{"compound": "Sr3PtI4", "space_group": "P63/m", "method": "r²SCAN+rVV10", "cell volume V (Z = 2) [Å³]": 563.0, "volume per atom [Å³]": 35.19}
{"compound": "In₂La₃Ge", "space_group": "P3̄m1, #164", "method": "PBEsol", "unit-cell volume (Z = 1) [Å³]": 167.2, "volume per atom [Å³]": 27.86}
{"compound": "GaIr₂Fe₄Ge", "space_group": "P4̄m2, #115", "method": "r2SCAN", "cell volume [Å³]": 103.4, "number of atoms in the cell": 8, "volume per atom [Å³]": 12.92}
{"compound": "Ru2OsAl6", "space_group": "C222", "method": "HSE06", "unit cell volume (Z = 2) [Å³]": 246.4}
{"compound": "MgSn2O3", "space_group": "Pnma", "method": "HSEsol", "cell volume [Å³]": 363.6, "number of formula units Z": 4}
{"compound": "AgCa₄As", "space_group": "P2/m, #10", "method": "HSE06+D3(BJ)", "volume of the unit cell [Å³]": 195.3, "number of atoms in the cell": 6}
{"compound": "ZnPb2Sn2Te5", "space_group": "R3m", "method": "PBEsol", "unit cell volume (hexagonal axes, 30 atoms) [Å³]": 905.4}
{"compound": "PbMgAs₂", "space_group": "P3m1, #156", "method": "SCAN", "unit cell volume (4 atoms) [Å³]": 115.5, "volume per atom [Å³]": 28.87}
{"compound": "Li₂SrGeS₂Se₂", "space_group": "C2, #5", "method": "TM", "remark": "doubtful: the cell isn't fully relaxed", "volume of the conventional unit cell (Z = 2) [Å³]": 352.6}
{"compound": "VGeSi", "space_group": "P3212", "method": "r2SCAN", "conventional cell volume (Z = 3) [Å³]": 121.0}
{"compound": "CdMgSi₂As₄", "space_group": "I4̄, #82", "method": "r²SCAN+rVV10", "unit cell volume [Å³]": 374.6, "number of atoms in the cell": 16}
{"compound": "In₃AsS₃", "space_group": "Cm, #8", "method": "MACE-MPA-0 (machine-learned potential)", "unit cell volume (14 atoms) [Å³]": 405.8}
{"compound": "wolframite-type indium niobate", "method": "LDA", "volume of the conventional unit cell (12 atoms) [Å³]": 139.3, "volume per atom [Å³]": 11.61}
{"compound": "Ni₃Fe", "space_group": "P4/mmm, #123", "method": "r2SCAN", "remark": "not the ground state; doubtful", "cell volume [Å³]": 43.35, "number of atoms in the cell": 4, "volume per atom [Å³]": 10.84}
{"compound": "Rb6CdF8", "space_group": "Fm-3m", "method": "r2SCAN", "conventional cell volume (Z = 4) [Å³]": 1365}
{"compound": "Mo₈O₁₅", "space_group": "Pmm2, #25", "method": "r²SCAN+U", "unit-cell volume (23 atoms) [Å³]": 278.1, "volume per atom [Å³]": 12.09}